DFT results

Compound, Space group, Method, Theoretical band gap E_g [eV]
trigonal BaRb2C4, P-3m1, HSE06 hybrid DFT, 4.37